silver magnesium gallium selenide AgMgGaSe$_{3}$ (Cm, monoclinic) by HSE06 → n-type Fermi surface complexity factor N$_{v}$*K* from HSE06 1, minimum eigenvalue of the electron effective mass tensor at the HSE06 level 0.13 m_e, HSE06 conduction-band effective mass in the heavy-mass direction 0.21 m_e, minimum vertical separation between the two lowest conduction bands near the CBM (HSE06) 1.98 eV, assured n-type complexity factor calculated with the HSE06 hybrid functional 1, assured electron density-of-states effective mass (HSE06) 0.17 m_e
ZnGaPS (R3m, rhombohedral) by HSE06 → n-type Fermi surface complexity factor N$_{v}$*K* from HSE06 3.2, minimum eigenvalue of the electron effective mass tensor at the HSE06 level 0.27 m_e, HSE06 conduction-band effective mass in the heavy-mass direction 0.44 m_e, minimum vertical separation between the two lowest conduction bands near the CBM (HSE06) 0.24 eV, assured n-type complexity factor calculated with the HSE06 hybrid functional 1.9, assured electron density-of-states effective mass (HSE06) 0.46 m_e
fergusonite LaNbO$_{4}$ by HSE06 → n-type Fermi surface complexity factor N$_{v}$*K* from HSE06 1.2, minimum eigenvalue of the electron effective mass tensor at the HSE06 level 0.89 m_e, HSE06 conduction-band effective mass in the heavy-mass direction 2.06 m_e, minimum vertical separation between the two lowest conduction bands near the CBM (HSE06) 0.12 eV, assured n-type complexity factor calculated with the HSE06 hybrid functional 1.1, assured electron density-of-states effective mass (HSE06) 1.32 m_e